First-principles data

Q: What does DFT (r2SCAN) give for Ni2HfSb in P63/mmc?
A: The vibrational entropy (50 K) is 14.8 J/(mol K), the vibrational entropy (100 K) is 50.0 J/(mol K), the vibrational entropy (200 K) is 106.0 J/(mol K), the vibrational entropy (298 K) is 143.2 J/(mol K), the vibrational entropy (600 K) is 211.2 J/(mol K) and the vibrational entropy (1000 K) is 261.6 J/(mol K).

Task: estimate the DFT (r2SCAN) result for PtCu2Zn in I-4m2.
Answer: energy above hull 25 meV/atom, cohesive energy 4.04 eV/atom, states at Fermi level 0.25 per eV per atom, unenhanced Sommerfeld coefficient 2.36 mJ/(mol K²), density 12.45 g/cm³ and formation energy with spin-orbit coupling -0.293 eV/atom

Task: estimate the DFT (r2SCAN) result for TiFe22B6 in Fm-3m.
Answer: energy above hull 69 meV/atom, cohesive energy 5.13 eV/atom, states at Fermi level 0.49 per eV per atom, unenhanced Sommerfeld coefficient 33.3 mJ/(mol K²) and density 7.32 g/cm³

Q: What does DFT (r2SCAN) give for CaLaIr in Pnma?
A: The energy above hull is 16 meV/atom, the cohesive energy is 4.92 eV/atom, the states at Fermi level is 0.35 per eV per atom, the unenhanced Sommerfeld coefficient is 2.46 mJ/(mol K²), the density is 7.67 g/cm³ and the formation energy with spin-orbit coupling is -0.521 eV/atom.

Task: estimate the PBEsol+DMFT result for NaLi2CrO4 in I-42m (pressure: 2.5 GPa).
Answer: electronic heat capacity coefficient γ 62.920 mJ/(mol K²)

Q: What does DFT (r2SCAN) give for LaMnGa4 in Pmma?
A: The energy above hull is 116 meV/atom, the cohesive energy is 3.50 eV/atom, the states at Fermi level is 0.34 per eV per atom, the unenhanced Sommerfeld coefficient is 4.80 mJ/(mol K²) and the density is 6.86 g/cm³.

Q: What does DFT (r2SCAN) give for Ni14ZnGa in Amm2?
A: The energy above hull is 48 meV/atom, the cohesive energy is 4.39 eV/atom, the states at Fermi level is 1.03 per eV per atom, the unenhanced Sommerfeld coefficient is 38.7 mJ/(mol K²) and the density is 9.19 g/cm³.

Task: estimate the DFT (r2SCAN) result for Ca2Hf7O16 in R-3.
Answer: isochoric heat capacity (50 K) 75 J/(mol K), isochoric heat capacity (100 K) 205 J/(mol K), isochoric heat capacity (200 K) 385 J/(mol K), isochoric heat capacity (298 K) 480 J/(mol K), isochoric heat capacity (600 K) 580 J/(mol K) and isochoric heat capacity (1000 K) 608 J/(mol K)

Task: estimate the r2SCAN+rVV10, harmonic result for Lu2CdSe4 in Fd-3m.
Answer: ratio of the lowest phonon gap's upper edge to its lower (1 if there is no gap) by r2SCAN 1.1, zero-point energy by r2SCAN 23.5 meV per atom and vibrational entropy at 298 K by r2SCAN 285.6 J/(mol K)

Q: What does DFT (r2SCAN) give for CaTiIr2Si in I-4m2?
A: The energy above hull is 69 meV/atom, the cohesive energy is 6.00 eV/atom, the states at Fermi level is 0.66 per eV per atom, the unenhanced Sommerfeld coefficient is 7.75 mJ/(mol K²), the density is 9.26 g/cm³ and the formation energy with spin-orbit coupling is -0.853 eV/atom.

Task: estimate the DFT (r2SCAN) result for PtAsP in P21/c.
Answer: energy above hull 54 meV/atom, cohesive energy 4.62 eV/atom, states at Fermi level 0.04 per eV per atom, unenhanced Sommerfeld coefficient 0.27 mJ/(mol K²), density 9.61 g/cm³ and formation energy with spin-orbit coupling -0.638 eV/atom

Task: estimate the DFT-PBEsol result for CrN in P-6m2.
Answer: lowest optical phonon at the zone centre (negative if imaginary) 597.5 cm⁻¹, mean linear thermal expansion coefficient at 300 K 5.646 10⁻⁶/K, thermal expansion coefficient across the c axis at 300 K 6.152 10⁻⁶/K, thermal expansion coefficient along the c axis at 300 K 4.633 10⁻⁶/K, mean Grüneisen parameter at 300 K 1.782 and heat capacity at constant pressure at 300 K 35.08 J/(mol K)
Measurements on CrN (Fm-3m) find a linear thermal expansion coefficient of 9.4 10⁻⁶/K (film, industrial PVD coating), a linear thermal expansion coefficient of 9.4 10⁻⁶/K (film, arc evaporation PVD coating) and a heat capacity of 52.4 J/(mol K).